When the zirconium selenide ZrSe5 in Cmcm, orthorhombic is calculated with r2SCAN + spin-orbit coupling (remark: The undoped crystal's own electrons and holes change the coefficient by 10 μV/K or more up to 10¹⁸ per cm³ at 300 K, up to 10¹⁹ at 600 K and up to 10²⁰ at 900 K, and the second set's often at heavier doping and lower temperature too. Those values, of which some even have their sign reversed, hang on the gap, and on giving electrons and holes the same relaxation time. r2SCAN usually makes a gap too narrow. HSE06 gives these bands a gap of 0.19 eV), the thermopower S (undoped, T = 300 K) is -23 uV/K, the thermopower S (undoped, T = 600 K) is -30 uV/K and the thermopower S (undoped, T = 900 K) is -34 uV/K.
When Sr2ZnRhO6 in I4/m is calculated with r2SCAN shifted to the HSE06 gap, the theoretical E_onset − E_g is 0.18 eV, the direct absorption onset at α = 10 μm⁻¹ is 1.54 eV, the α at 589 nm (direct transitions only) is 45 per μm and the ideal solar conversion efficiency of a 0.5 micron thick PV cell without phonon-assisted absorption is 28.7 %.
We ran the study of a defect (r2SCAN+rVV10, against HSE06's band edges) on an interstitial hydrogen atom (H_i) in cesium gold titanium telluride Cs2Au2TiTe4 in P42/mcm, tetragonal and found that its defect formation energy (DFE) with E_F at the center of the band gap, under defect-favoring growth conditions is 1.89 eV.
When Pb2SeTe in Pmm2 (+0.8% uniaxial strain along [010]) is calculated with LDA, the lowest optical-branch frequency at the BZ center (negative for an imaginary mode) is -42.68 cm^-1.